Q: What does DFT (r2SCAN) give for monoclinic TiO?
A: The spin polarization P of the electric current (P < 0 for minority spin) is 0.0 %, the smallest principal plasma frequency is 0.65 eV, the free-carrier plasma frequency along the direction where it is highest is 1.10 eV, the ρλ figure of merit is 123.9 10⁻¹⁶ Ω m², the ρλ along the best axis is 80.0 10⁻¹⁶ Ω m² and the worst-axis ρλ product is 184.5 10⁻¹⁶ Ω m².

Q: What does DFT (PBE) give for pyrite FeS2 in #205?
A: The theoretical band-gap energy is 0.4 eV.

Q: What does DFT (r2SCAN) give for K2NbVO6 in #8?
A: The theoretical density is 3.91 g cm⁻³ and the E_coh is 5.61 eV/atom.

Task: estimate the r2SCAN with spin-orbit coupling result for Hg3In2Se6 in #157.
Answer: energy gap from the r2SCAN meta-GGA with spin-orbit interaction 0.34 eV

Task: estimate the DFT (r2SCAN) result for PtInAl in #129.
Answer: theoretical density 9.59 g cm⁻³, formation energy ΔEcp relative to the most competing phases 29 meV atom⁻¹, E_coh 4.67 eV/atom and DOS at EF 0.35 per eV per atom

Q: What does r2SCAN, static, by perturbation theory give for chalcopyrite LiInTe2 in #122?
A: The static powder d_eff is 40.58 pm/V and the static SHG d_max (parallel polarizations) is 55.44 pm/V.

Q: What does DFT (PBE) give for HfGeN2 in #187?
A: The volume is 13 A^3/atom.

Task: estimate the r2SCAN+rVV10 result for Ca2ThI6 in #11.
Answer: theoretical density 5.06 g cm⁻³, formation energy ΔEcp relative to the most competing phases 31 meV atom⁻¹ and E_coh 3.78 eV/atom

Task: estimate the DFT (r2SCAN) result for Li2Rh5Zn2Ga in #166.
Answer: volume 13 A^3/atom

Q: What does DFT (PBEsol) give for zinc-blende SiGe (-0.5% biaxial strain in the (001) plane)?
A: The average electron effective mass is 0.26 m₀.

Q: What does r2SCAN with spin-orbit coupling give for wurtzite CuI in #186?
A: The valley splitting at the valence band maximum (r2SCAN) is 0.000 meV.

Q: What does DFT (r2SCAN) give for LiAl2SbO6 in #146?
A: The bulk modulus is 186 GPa.

Q: What does DFT (PBE) give for CsCrTe2 in R-3m?
A: The theoretical density is 5.53 g cm⁻³, the formation energy ΔEcp relative to the most competing phases is 24 meV atom⁻¹ and the E_coh is 2.94 eV/atom.

Q: What does rev-vdW-DF2 give for KTaO3 in Pm-3m (-0.75% biaxial strain in the (001) plane)?
A: The ΔE vs. the undeformed cell is 2.303 meV atom⁻¹ and the ⟨σ∥⟩ (tension positive) is -3.847 GPa.

Q: What does DFT (r2SCAN) give for RhCuAl2 in P4/mmm?
A: The formation enthalpy is -0.7 eV/atom.

Task: estimate the DFT (r2SCAN) result for Zr3C2 in #12.
Answer: formation enthalpy -0.9 eV/atom